{"compound": "Na3AlCr2Se6", "space_group": "C2/m", "method": "r2SCAN shifted to the HSE06 gap", "calculated absorption onset relative to the band gap [eV]": 0.31, "threshold energy for direct absorption of 10 per micrometer [eV]": 2.45, "direct optical absorption coefficient α at λ = 589 nm [per μm]": 1.2, "limiting efficiency of a 0.5-micrometre-thick solar cell based on the direct absorption spectrum [%]": 17.1}
{"compound": "calcium hafnium sulfide", "space_group": "Pnma, orthorhombic", "method": "r²SCAN", "bulk modulus B0 [GPa]": 78}
{"compound": "K2PmYO4", "space_group": "P2/m", "method": "r²SCAN", "Y–O nearest-neighbor distance [Å]": 2.31, "Pm–O nearest-neighbor distance [Å]": 2.37, "K–O nearest-neighbor distance [Å]": 2.78}
{"compound": "ZnCd2Hg2Se5", "space_group": "I-4m2, tetragonal", "method": "r2SCAN+rVV10", "ρ [g/cm3]": 6.60, "energy relative to the most stable decomposition products [meV atom⁻¹]": 23, "energy of cohesion [eV per atom]": 2.47}
{"compound": "Au2IrMg3La3", "space_group": "P-62m, hexagonal", "method": "r²SCAN", "real part ε1 of the complex permittivity for 633 nm light": -9.6, "imaginary part of the dielectric function at 633 nm": 17}
{"compound": "rubidium hexachlorozirconate", "space_group": "R-3, rhombohedral", "system": "biaxial ε∥ = +2.4%, (11-20) plane", "method": "r2SCAN+D3(BJ)", "length of lattice vector c [Å]": 17.89, "ρ [g/cm3]": 2.968, "avg. NN distance rNN [Å]": 2.702, "minimum first-shell coordination distance d_min of Zr [Å]": 2.469, "longest Zr–neighbour distance in the first coordination sphere [Å]": 2.478, "strain component in the direction normal to (11-20) [%]": -1.305, "measured": "unstrained Rb2ZrCl6 (Fm-3m): density 2.94 g/cm³ (298 K)"}
{"compound": "HfSiC2", "space_group": "P63mc, hexagonal", "method": "MS2", "electron effective mass m* [m_0]": 0.33}
{"compound": "calcium monotelluride", "space_group": "Pm-3m, cubic", "method": "r2SCAN+rVV10", "remark": "elastically unstable", "ρ [g/cm3]": 4.70, "measured": "CaTe (B1, Fm-3m): density 4.33 g/cm³"}